Computed values

According to r2SCAN+rVV10, intermetallic Ba2ZnAl (space group R3m) has a layer thickness between outermost atomic planes of 4.33 Å, a monolayer strain on release from the crystal of 2.2 %, a bulk interlayer spacing of 8.83 Å and a shortest interatomic distance between layers of 4.97 Å.
According to PET-OMat-S (machine-learned potential), Hf2CN4 (space group P-3m1) (-2% uniaxial strain along [0001]) has an atomic volume of 12.3 Å³ per atom.
According to r²SCAN, yttrium gold silicide (Y2Au6Si3) (space group P-62m) has a N(EF) including spin-orbit coupling of 0.34 per eV per atom.
At the r²SCAN level, strontium manganese nickel germanide (Sr2MnNi3Ge4) (space group P-4m2) (remark: metallic, and in good metals electrons carry most of the heat) shows a Pugh's ductility index (B/G) of 1.90, a compressional wave velocity of 4.75 km/s, a S-wave velocity VS of 2.64 km/s, a Debye-averaged speed of sound of 2.94 km/s, a Debye temperature (ΘD) of 335 K and a κL,min of 0.82 W m⁻¹ K⁻¹.
At the DD-RSH-CAM level, an iron dopant on a strontium site (Fe_Sr) in strontium bismuth iodide (Sr4BiI5) (space group C2/m) (site 4i at 0.5 0 0.76) shows a (0/-) acceptor level above the valence band of 2.47 eV and a (0/-) acceptor level below the conduction band of 0.24 eV.
At the r²SCAN level, intermetallic LaAg4ZnAl2 (space group R-3m) shows a Zn 3d orbital occupancy per atom of 10, an occupied Zn 3d band centre relative to EF of -7.89 eV, an Al 3p orbital occupancy per atom of 2.7 and an occupied Al 3p band centre relative to EF of -2.72 eV.
At the r²SCAN level, Ba2IrO4 (space group I4/mmm) shows an average Ba Bader charge of 1.55 e, an average Ir Bader charge of 1.73 e and an average O Bader charge of -1.21 e.
According to r²SCAN, Fe4IrGa (space group P4/mmm) has a μ_0M_s of 1.79 T and a DOS spin polarization at EF of -33 %.
According to HSE06+D3, Zr3S2Se4 (space group R3) (remark: without LO-TO splitting) has a highest optical phonon frequency at Γ of 313 cm-1.
At the r2SCAN+rVV10 level, hexagonal SrIn2P2(0001) grown on rhombohedral GeSb2Te4(0001) shows a separation work of 0.982 J m⁻², a minimum atom–atom distance between film and substrate of 3.29 Å and an interface dipole potential step ΔV of -0.0422 eV.
According to HSE06, interstitial H in BaTi4O9 (space group Pmmn) has a (+/0) donor level above the valence band of 3.86 eV, a (+/0) donor level below the conduction band of 0.58 eV, a (0/-) acceptor level above the valence band of 4.34 eV and a (0/-) acceptor level below the conduction band of 0.10 eV.
At the r²SCAN level, intermetallic ScMg2Au (space group Cmcm) shows a compression modulus of 68 GPa.
According to r²SCAN, intermetallic Sr3Pd2Ga3 (space group Cmcm) has a Drude plasma energy ħΩ_p of 3.17 eV, a Fermi velocity vF (rms) of 4.52 ×10⁵ m/s, a ρ·λ of 24.2 ×10⁻¹⁶ Ω m², a minimum plasma energy ħω_p of 1.60 eV, an ωp,max of 4.73 eV and a ρλ product along the best axis of 11.1 ×10⁻¹⁶ Ω m².
At the r2SCAN with HSE06 band edges level, a silicon dopant on an oxygen site (Si_O) in rutile titanium dioxide (remark: further charges may be stable) shows a spectral width of the emission at T = 300 K (h⁺ capture, initial q = +3) of 0.56 eV.
At the r2SCAN+U level, InGa2MoO6 (space group C2/c) shows a u_rms(In) along a at 298 K of 0.080 Å, an rms displacement u_rms of In along [010] at T = 298 K of 0.061 Å, a u_rms,∥c(In, 298 K) of 0.059 Å, a u_rms(Ga) along a at 298 K of 0.066 Å, an rms displacement u_rms of Ga along [010] at T = 298 K of 0.069 Å and a u_rms,∥c(Ga, 298 K) of 0.064 Å.
According to r²SCAN, intermetallic Hf2CrAl (space group P4/mmm) has a μ_0M_s of 0.12 T and a DOS spin polarization at EF of -72 %.
According to r²SCAN, intermetallic Ti5Co6Al (space group Immm) has a Ti-3d N(EF) per eV per Ti atom of 0.61, a Co-3d N(EF) per eV per Co atom of 0.17 and an Al-3p N(EF) per eV per Al atom of 0.22.
At the HSE06 level, the tin–magnesium complex (Sn_Ga–Mg_Ga) in wurtzite gallium nitride shows an association energy (energy released on pairing) for p-type limit, EF = Ev of 0.35 eV, an association energy (energy released on pairing) for EF = Ev + Eg/2 of 0.48 eV, an association energy (energy released on pairing) for n-type limit, EF = Ec of 0.48 eV and an association energy (energy released on pairing) for neutral pair from neutral constituents of 3.55 eV.
According to r2SCAN+rVV10, the neutral antimony vacancy (V_Sb) in chalcopyrite GaSb0.5As0.5 (Sb-rich) has a formation energy of 3.46 eV.
At the r2SCAN+rVV10 with HSE06 band edges level, an aluminum dopant on a carbon site (Al_C) in pentacene (space group P21) (site 2a at 0.45 0.62 0.85, in equilibrium with the phases into which the crystal would decompose) shows a ΔHf (EF = E_VBM + Eg/2) of 3.14 eV.
According to PET-OMat-S (machine-learned potential), zirconium zinc nitride (Zr2ZnN) (space group Cmcm) has a lowest ω_opt(Γ) (< 0 if imaginary) of 98.01 cm-1.
According to HSE06, La on Al's site in Al7BN8 (space group Cm) (site 4b at 0.34 0.24 0.17) has a (3+/2+) triple donor level above the valence band of 0.60 eV, a (3+/2+) triple donor level below the conduction band of 4.45 eV, a (2+/0) transition level above the valence band of 1.03 eV, a (2+/0) transition level below the conduction band of 4.03 eV, a (0/-) acceptor level above the valence band of 4.49 eV and a (0/-) acceptor level below the conduction band of 0.57 eV.
According to r2SCAN+rVV10 shifted to the HSE06 gap, C18H30N4O8S2 (space group P-1) has a refractive index in the long-wavelength limit of 1.68, an optical dielectric constant of 2.83, an index of refraction at 589 nm of 1.71, a birefringence in the long-wavelength limit of 0.243, a Δn(589 nm) of 0.280 and a Vd of 29.
According to r²SCAN, palladium aluminum selenide (Pd6AlSe2) (space group I4mm) has a width of the hyperbolic frequency range of 0.00 eV and a mean imaginary dielectric constant ε₂ due to interband transitions at wavelengths of 800 to 2500 nm of 43.